DFT results

Q: What does DFT-PBEsol give for CaAg3Ga2 (No. 191)?
A: The electronic DOS in a window of about ±0.2 eV centered on the Fermi energy is 0.413 states/eV per atom, the Hill shear modulus is 34.63 GPa, the isotropic Young's modulus in the Voigt–Reuss–Hill (VRH) scheme is 90.53 GPa, the second-order elastic constant C11 is 118.7 GPa, the second-order elastic constant C12 is 52.42 GPa and the second-order elastic constant C13 is 55.77 GPa.

Task: estimate the r²SCAN+rVV10 with HSE06 band edges result for an interstitial hydrogen atom in CuInGeSe4 (No. 82) (defect formation energy minimized over growth conditions).
Answer: defect formation energy E^f for a mid-gap Fermi level 1.50 eV

Q: What does DFT (r2SCAN) give for LaAu4In3 (P4/mmm)?
A: The electronic DOS in a window of about ±0.2 eV centered on the Fermi energy is 0.465 states/eV per atom.

Q: What does DFT (r2SCAN) give for Li3LaBi2 (P-3m1)?
A: The formation energy per atom is -0.89 eV atom⁻¹.

Task: estimate the r²SCAN+rVV10 result for NbF4 (I4/mmm) (at 300 K).
Answer: upper cut-off frequency enclosing 50% of the integrated spectral thermal conductivity κ(ω) for 100 nm grains 103 cm^-1 and upper cut-off frequency enclosing 90% of the integrated spectral thermal conductivity κ(ω) for 100 nm grains 300 cm^-1

Q: What does r²SCAN+DMFT at 600 K with J = 0.35 eV and a fixed double counting, paramagnetic give for TiCr2Al (No. 225) (j: 0.35, double counting: fixed, bands: r2scan, kelvin: 600)?
A: The DMFT gap in the paramagnetic phase is 0.0 eV, the maximum single-axis long-lived local moment of the paramagnetic phase from DMFT is 0.73 Bohr magnetons and the largest single-axis instantaneous local moment from dynamical mean-field theory is 1.97 Bohr magnetons.

Task: estimate the DFT-PBEsol result for manganese at the magnesium position in zincblende MgSe (sublattice concentration 1/27).
Answer: total magnetic moment per cell 5 Bohr magnetons and largest atomic spin magnetic moment 4.258 Bohr magnetons

Q: What does r²SCAN+rVV10 with HSE06 band edges give for Te on Se's site in Al2TeSe2 (I41md) (remark: further charges may be stable)?
A: The zero-phonon line (ZPL) for hole capture at q = -2 is 3.02 eV, the relaxation energy E_rel (hole capture, initial charge -2) is 0.96 eV, the mean phonon energy ħω for hole capture at q = -2 is 27 meV, the lower bound on the electron–phonon coupling strength (Huang–Rhys S) for hole capture at defect charge -2 is 35.8, the classical barrier height E_b for nonradiative h⁺ capture at q = -2 is 1.10 eV and the PL peak position for radiative hole capture by the -2 charge state is 2.06 eV.